First-principles data

According to r2SCAN+rVV10, orthorhombic Rb5AsS4F2 in Amm2 has a volume of the unit cell of 739.0 Å³ and a number of atoms in the cell of 24.

According to r2SCAN+rVV10, InAs has a volume of the unit cell (Z = 4) of 224.9 Å³ and a volume per atom of 28.11 Å³.

According to WC, tetragonal Ti3RhPt2 in P4/mmm has a volume of the unit cell of 89.46 Å³, a number of formula units Z of 1 and a volume per atom of 14.91 Å³.

At the LDA level, rhombohedral Li2VTaO6 in R3 shows a volume of the unit cell (hexagonal axes, 30 atoms) of 297.8 Å³.

According to PBEsol, C15b MgCu4Sn has a volume of the unit cell (Z = 4) of 337.8 Å³.

At the r2SCAN level, tetragonal CsAg2Te2 in I4/mmm shows a volume of the unit cell of 328.9 Å³ and a number of atoms in the cell of 10.

At the PET-MAD-S 1.6+D3(BJ) (machine-learned potential) level, monoclinic BiSbTe3 in P21/m shows a volume of the unit cell (10 atoms) of 340.6 Å³.

According to HSE06, monoclinic HgCd3Sb4AsP3 in P21 has a volume of the unit cell of 710.4 Å³ and a number of formula units Z of 2.

At the vdW-DF3-opt2 level, orthorhombic Cr3B4 in Immm shows a volume of the unit cell of 110.3 Å³ and a number of atoms in the cell of 14.

At the PET-OMat-S (machine-learned potential) level, hexagonal TaCrMo2N4 in P-6m2 shows a volume of the unit cell of 78.83 Å³ and a number of atoms in the cell of 8.

According to HSE06+D3(BJ), monoclinic C6H4BCl3N2Se in C2/m has a volume of the unit cell (68 atoms) of 967.5 Å³.

According to r2SCAN, hexagonal YZnGa in P-6m2 has a volume of the unit cell (6 atoms) of 119.7 Å³ and a volume per atom of 19.95 Å³.

According to vdW-DF-cx, rhombohedral LiBiO3 in R-3 has a volume of the unit cell (hexagonal axes) of 380.5 Å³ and a number of formula units Z of 6.

According to r2SCAN+rVV10, monazite-type CaSO4 has a volume of the unit cell (Z = 4) of 317.0 Å³.

According to r2SCAN, cubic Ca3ZnO in Pm-3m has a volume of the unit cell of 110.2 Å³ and a number of atoms in the cell of 5.

At the rVV10 level, monoclinic Ti2ZrMoS8 in C2/m shows a volume of the unit cell (24 atoms) of 484.1 Å³ and a volume per atom of 20.17 Å³.

According to PET-OMAD-S (machine-learned potential), cubic Sc3ZnS in Pm-3m has a volume of the unit cell of 106.2 Å³, a number of formula units Z of 1 and a volume per atom of 21.25 Å³.

At the r2SCAN level, cubic NaCu3VS4 in P-43m shows a volume of the unit cell of 174.4 Å³ and a number of formula units Z of 1.

According to HISS, rhombohedral Pd3Au3Ag3InSn5 in R3 has a volume of the unit cell (hexagonal axes) of 917.2 Å³ and a number of formula units Z of 3.

According to LDA, Ga5P3As2 in I-4m2 has a volume of the unit cell (20 atoms) of 413.5 Å³.

According to r2SCAN, Cr2InSi in P4/nmm has a volume of the unit cell (8 atoms) of 132.5 Å³ and a volume per atom of 16.56 Å³.

According to MACE-MPA-0 (machine-learned potential), GeSiO4 in P63 has a volume of the unit cell of 206.1 Å³ and a number of atoms in the cell of 12.

According to r2SCAN, hexagonal CaPb2F6 in P-62m has a volume of the unit cell of 128.0 Å³ and a number of atoms in the cell of 9.

At the PBEsol level, rhombohedral KZnSH in R-3m shows a volume of the unit cell (hexagonal axes, 24 atoms) of 457.5 Å³.

At the r2SCAN level, orthorhombic Ca2CuAg in Amm2 shows a volume of the unit cell of 202.2 Å³ and a number of formula units Z of 2.

At the vdW-DF2 level, monoclinic MoO2 shows a volume of the unit cell of 141.2 Å³ and a number of formula units Z of 4.

According to PET-OMat-S (machine-learned potential), trigonal Co3NiGa2 in P-3m1 has a volume of the unit cell of 69.49 Å³ and a number of atoms in the cell of 6.

According to r2SCAN, rhombohedral BaRhPt2In4 in R-3m has a volume of the unit cell (hexagonal axes) of 554.9 Å³ and a number of formula units Z of 3.

At the PBEsol level, ZnHg2Te3 in Cmc21 shows a volume of the unit cell of 772.4 Å³ and a number of formula units Z of 4.

According to r2SCAN, cubic K2TaBiO6 in Fm-3m has a volume of the unit cell (Z = 4) of 542.7 Å³ and a volume per atom of 13.57 Å³.

At the PBE+D4 level, rhombohedral CdCl2 in R-3m shows a volume of the unit cell (hexagonal axes) of 225.5 Å³, a number of formula units Z of 3 and a volume per atom of 25.06 Å³.

At the MACE-MPA-0 (machine-learned potential) level, hexagonal YFeO3 in P63/mmc (remark: not the ground state) shows a volume of the unit cell of 132.2 Å³, a number of atoms in the cell of 10 and a volume per atom of 13.22 Å³.